At the r2SCAN level, the (001) BiBaBS4 surface (C2/m, No. 12) (top layer 2 S, then B) shows a Δz of surface S (positive away from the slab center) of -0.08 angstrom. According to r2SCAN, the (010) Ir5Co4 surface (Immm, No. 71) (top layer Co2Ir, then 3 Ir) has a Δz of surface Co (positive away from the slab center) of -0.19 angstrom and a Δz of surface Ir (positive away from the slab center) of -0.06 angstrom. At the r²SCAN+rVV10 level, the (11-1) C6H8MnO4 surface (C2/c, No. 15) (top layer H, then H and MnHO) shows a Δz of surface H (positive away from the slab center) of 0.17 angstrom. At the r2SCAN level, the (001) Ga2Ir4FeMg surface (P4/mmm, No. 123) (top layer a half layer of MgGa, then 2 Ir) shows a Δz of surface Mg (positive away from the slab center) of -0.03 angstrom and a Δz of surface Ga (positive away from the slab center) of -0.31 angstrom. At the r2SCAN level, the (010) IrMn5 surface (Cmmm, No. 65) (top layer 2 Mn, then MnIr) shows a Δz of surface Mn (positive away from the slab center) of -0.01 angstrom. According to r2SCAN, the (100) CuAl2-type FeGe2 surface (top layer Ge, then Fe) has a Δz of surface Ge (positive away from the slab center) of 0.01 angstrom. At the r2SCAN level, the (110) antiperovskite Co3MgC surface (top layer a half layer of Co, then MgCoC) shows a Δz of surface Co (positive away from the slab center) of -0.12 angstrom. At the r2SCAN level, the (10-10) AlAuSc surface (P-62c, No. 190) (top layer Sc, then Sc and 2 Au) shows a Δz of surface Sc (positive away from the slab center) of -0.16 angstrom. According to r2SCAN, the (110) surface of Cd3ZnO4 (Pmn21) (ending in Cd over O and Cd) has a Δz of surface Cd (positive away from the slab center) of -0.27 angstrom. According to r²SCAN+rVV10, the (110) surface of Y2ZnSe4 (Fd-3m) (ending in half a plane of YSe2 over YZnSe2) has a Δz of surface Y (positive away from the slab center) of -0.33 angstrom. At the r2SCAN level, the (010) RhBi2CaO6 surface (P21/c, No. 14) (top layer a half layer of O, then O, BiO, CaRh, BiO, O, 2 O and O) shows a Δz of surface O (positive away from the slab center) of -0.94 angstrom. According to r2SCAN, the (001) Cr2GaRbO8 surface (C2/m, No. 12) (top layer a half layer of Rb, then O) has a Δz of surface Rb (positive away from the slab center) of -0.26 angstrom. According to r2SCAN, the (001) surface of Rh2WO6 (P42/mnm) (ending in Rh over 2 O) has a Δz of surface Rh (positive away from the slab center) of -0.11 angstrom. According to r²SCAN+rVV10, the (100) surface of Mg3CdTe4 (P-43m) (ending in half a plane of Mg over 2 Te) has a Δz of surface Mg (positive away from the slab center) of -2.54 angstrom. At the r²SCAN+rVV10 level, the (100) BiSnK2 surface (Pbcm, No. 57) (top layer Sn, then K) shows a Δz of surface Sn (positive away from the slab center) of -0.03 angstrom. According to r2SCAN, the (021) In2Mg5 surface (Ibam, No. 72) (top layer Mg, then Mg and MgIn2) has a Δz of surface Mg (positive away from the slab center) of -0.28 angstrom. At the r2SCAN level, the (112) surface of CuAu-ordered CuInS2 (P-4m2) (ending in S over CuIn) shows a Δz of surface S (positive away from the slab center) of -0.01 angstrom. According to r²SCAN+rVV10, the (0001) ErTlS2 surface (R-3m, No. 166) (top layer a half layer of Tl, then S) has a Δz of surface Tl (positive away from the slab center) of -0.38 angstrom. At the r2SCAN level, the (001) surface of CaB4 (P4/mbm) (ending in half a plane of Ca over B) shows a Δz of surface Ca (positive away from the slab center) of -0.24 angstrom. At the r2SCAN level, the (110) Sn3Pd surface (Cmce, No. 64) (top layer a half layer of Sn, then Pd) shows a Δz of surface Sn (positive away from the slab center) of -0.59 angstrom. At the r2SCAN level, the (001) Ag2BaGe2 surface (I4/mmm, No. 139) (top layer a half layer of Ba, then Ge) shows a Δz of surface Ba (positive away from the slab center) of -0.25 angstrom. According to r²SCAN+rVV10, the (10-1) Ba2SiTe2S2 surface (P21/m, No. 11) (top layer Ba, then Te) has a Δz of surface Ba (positive away from the slab center) of -0.25 angstrom. According to r²SCAN+rVV10, the (110) rock-salt LaTe surface (Fm-3m, No. 225) (top layer LaTe, then LaTe) has a Δz of surface La (positive away from the slab center) of -0.27 angstrom and a Δz of surface Te (positive away from the slab center) of 0.12 angstrom. At the r2SCAN level, the (21-30) PtBaO3 surface (P63mc, No. 186) (top layer O, then O, Ba and O) shows a Δz of surface O (positive away from the slab center) of -0.13 angstrom.